DFT results

Sr2La2MgMnO8 (space group Pmm2) by r2SCAN+U -> average Bader volume of Sr 15.9 Å3, average Bader volume of La 18.2 Å3, average Bader volume of Mg 4.3 Å3, average Bader volume of Mn 6.4 Å3, average Bader volume of O 13.3 Å3
RbKPoSe4 (space group Cm) by r2SCAN+rVV10 -> average Bader volume of Rb 26.7 Å3, average Bader volume of K 21.9 Å3, average Bader volume of Po 36.3 Å3, average Bader volume of Se 33.7 Å3
ScHfRuCu (space group P4mm) by DFT-r2SCAN -> average Bader volume of Sc 10.9 Å3, average Bader volume of Hf 13.8 Å3, average Bader volume of Ru 23.0 Å3, average Bader volume of Cu 19.8 Å3
BaAl2Te4 (space group Cccm) by r2SCAN+rVV10 -> average Bader volume of Ba 29.4 Å3, average Bader volume of Al 8.1 Å3, average Bader volume of Te 49.0 Å3
Ba3AgNb2O9 (space group C2/m) by DFT-r2SCAN -> average Bader volume of Ag 14.0 Å3, average Bader volume of Ba 22.4 Å3, average Bader volume of Nb 8.9 Å3, average Bader volume of O 13.2 Å3
Y2Pt4AgGe3 (space group P-4m2) by DFT-r2SCAN -> average Bader volume of Y 15.3 Å3, average Bader volume of Pt 22.6 Å3, average Bader volume of Ag 17.7 Å3, average Bader volume of Ge 15.8 Å3
Sc2CoPt (space group P4/mmm) by DFT-r2SCAN -> average Bader volume of Sc 10.4 Å3, average Bader volume of Co 20.5 Å3, average Bader volume of Pt 25.3 Å3
K(O2)4 (space group P1) by r2SCAN+rVV10 -> average Bader volume of K 19.5 Å3, average Bader volume of O 13.8 Å3
ScTi2 (space group Cmcm) by DFT-r2SCAN -> average Bader volume of Sc 13.9 Å3, average Bader volume of Ti 22.6 Å3
WP5O15 (space group P21/m) by r2SCAN+U+rVV10 -> average Bader volume of W 9.8 Å3, average Bader volume of P 3.0 Å3, average Bader volume of O 16.6 Å3
YMnCrO5 (space group P21/c) by r2SCAN+U -> average Bader volume of Y 12.0 Å3, average Bader volume of Mn 8.7 Å3, average Bader volume of Cr 6.8 Å3, average Bader volume of O 12.1 Å3
Hf2ZrPdCu2Al3 (space group Amm2) by DFT-r2SCAN -> average Bader volume of Hf 15.1 Å3, average Bader volume of Zr 14.9 Å3, average Bader volume of Pd 28.4 Å3, average Bader volume of Cu 22.4 Å3, average Bader volume of Al 10.4 Å3
K2CdP2O7 (space group C2/c) by DFT-r2SCAN -> average Bader volume of K 18.5 Å3, average Bader volume of Cd 14.4 Å3, average Bader volume of P 2.9 Å3, average Bader volume of O 15.6 Å3
AmCu2 (space group P6/mmm) by DFT-r2SCAN -> average Bader volume of Am 22.2 Å3, average Bader volume of Cu 17.8 Å3
K4PuF10 (space group C2/m) by r2SCAN+U -> average Bader volume of K 18.9 Å3, average Bader volume of Pu 13.9 Å3, average Bader volume of F 15.7 Å3
Ac3Si2O7Cl3 (space group P21) by DFT-r2SCAN -> average Bader volume of Ac 21.7 Å3, average Bader volume of Si 2.8 Å3, average Bader volume of O 15.5 Å3, average Bader volume of Cl 27.5 Å3
YTaO4 (space group P21/c) by DFT-r2SCAN -> average Bader volume of Y 12.3 Å3, average Bader volume of Ta 9.1 Å3, average Bader volume of O 13.3 Å3
ZrFe6Ge6 (space group P6/mmm) by DFT-r2SCAN -> average Bader volume of Zr 14.0 Å3, average Bader volume of Fe 11.4 Å3, average Bader volume of Ge 16.4 Å3
MnScSe3 (space group R-3) by DFT-r2SCAN -> average Bader volume of Mn 11.4 Å3, average Bader volume of Sc 10.8 Å3, average Bader volume of Se 30.3 Å3
CaYPdGa (space group F-43m) by DFT-r2SCAN -> average Bader volume of Ca 13.4 Å3, average Bader volume of Y 16.9 Å3, average Bader volume of Pd 30.2 Å3, average Bader volume of Ga 28.9 Å3
C10H10N4OS (space group P-1) by r2SCAN+rVV10 -> average Bader volume of C 9.6 Å3, average Bader volume of H 5.6 Å3, average Bader volume of O 16.6 Å3, average Bader volume of N 12.8 Å3, average Bader volume of S 30.5 Å3
La3MgCo8 (space group R3m) by DFT-r2SCAN -> average Bader volume of La 20.0 Å3, average Bader volume of Mg 6.2 Å3, average Bader volume of Co 16.0 Å3
MgPd6Au5 (space group Immm) by DFT-r2SCAN -> average Bader volume of Mg 5.5 Å3, average Bader volume of Pd 16.3 Å3, average Bader volume of Au 18.0 Å3
Ag5(PO4)Se (space group P4/nmm) by DFT-r2SCAN -> average Bader volume of Ag 18.9 Å3, average Bader volume of P 2.8 Å3, average Bader volume of O 12.9 Å3, average Bader volume of Se 22.9 Å3